Within r²SCAN, Ti$_8$MnAl$_2$ (Immm, No. 71) is found to have a mean Bader basin volume V$_{Bader}$ of Ti of 13.9 Å^3, a mean Bader basin volume V$_{Bader}$ of Mn of 22.1 Å^3 and a mean Bader basin volume V$_{Bader}$ of Al of 23.6 Å^3.

Within r²SCAN, Zr$_4$Nb$_2$C$_3$S$_3$ (C2/c, No. 15) is found to have a mean Bader basin volume V$_{Bader}$ of Zr of 12.4 Å^3, a mean Bader basin volume V$_{Bader}$ of Nb of 13.0 Å^3, a mean Bader basin volume V$_{Bader}$ of C of 13.7 Å^3 and a mean Bader basin volume V$_{Bader}$ of S of 20.6 Å^3.

RbCu$_2$Br$_2$Cl (Cmcm, No. 63) was studied in r2SCAN+rVV10, where its mean Bader basin volume V$_{Bader}$ of Rb equals 27.8 Å^3, its mean Bader basin volume V$_{Bader}$ of Cu equals 14.2 Å^3, its mean Bader basin volume V$_{Bader}$ of Br equals 36.3 Å^3 and its mean Bader basin volume V$_{Bader}$ of Cl equals 25.6 Å^3.

BaSnS$_3$ (C2/c, No. 15) was studied in r2SCAN+rVV10, where its mean Bader basin volume V$_{Bader}$ of Ba equals 27.4 Å^3, its mean Bader basin volume V$_{Bader}$ of Sn equals 14.2 Å^3 and its mean Bader basin volume V$_{Bader}$ of S equals 28.8 Å^3.